Calculations on the (112) facet of WFeB [Pnma] with DFT-r2SCAN yield a surface energy σ of 3.18 J/m².
With DFT-r2SCAN, we obtain for Ag2SnGeS4 [Ama2] an E_hull of 15 meV atom⁻¹, an E_coh of 3.42 eV/atom, a D_calc of 4.84 g cm⁻³ and a SOC-corrected formation energy of -0.328 eV/atom.
Calculations on BaIn₂Se₂ [R3̄m] (carriers: both) with DFT-HSE06 yield a smallest HSE06 direct gap between the top two valence bands near the band edge of 2.14 eV and a HSE06 mean effective mass m* of the heavier charge carrier of 0.44 mₑ.
With DFT-r2SCAN, we obtain for Y₂PtAu [P2₁/m] an elastic stiffness constant C46 of -1.6 GPa.
Calculations on the (105) facet of MgGeBi₂ [I4̄2d] with r2SCAN+rVV10 yield a surface energy σ of 0.56 J/m².
Calculations on Ge₂VO₆ [C2/c] with r2SCAN+U yield an oxygen 2p occupation number per atom of 5.0 and an O 2p-band center vs. VBM (occupied states) of -3.84 eV.
With r2SCAN+rVV10, we obtain for Ca₅GaBi₆ [C2/m] a mean atoms-in-molecules (AIM) basin volume for Ca of 15.4 Å³, a mean atoms-in-molecules (AIM) basin volume for Ga of 25.2 Å³ and a mean atoms-in-molecules (AIM) basin volume for Bi of 41.7 Å³.
Calculations on BaZnZr2N4 [Cmcm] with DFT-r2SCAN (remark: has imaginary modes) yield an electronic dielectric constant of 8.56, a refr. index of 2.93, a birefringence Δn of 0.205, a reflectivity below the band gap of 0.241, an electronic polarizability of 19.0 Å³ per formula unit and a highest polar longitudinal optical phonon frequency of 752 cm-1.
With DFT-r2SCAN, we obtain for Ti₂PdPtZn₄ [P4̄m2] an average net Bader charge per Ti atom of 1.41 e, an average net Bader charge per Pd atom of -1.22 e, an average net Bader charge per Pt atom of -1.65 e and an average net Bader charge per Zn atom of 0.01 e.
With DFT-r2SCAN, we obtain for Al_Hf in amorphous Al₂₅Hf₁₂.₅O₆₂.₅ (mean of the individual site values) (remark: the same calculation in HSE06 failed its lab check; a learned potential made the glass) a transition level ε(0/-) measured from the VBM of 0.53 eV.
Calculations on C₁₂H₁₀CuN₂O₆ [Cc] with r2SCAN+rVV10 yield a ΔE to next VB (same spin) of 0.11 eV.
Calculations on Ce₂PaS₆ [Immm] with DFT-r2SCAN yield a D(EF) with spin-orbit interaction of 0.67 per eV per atom.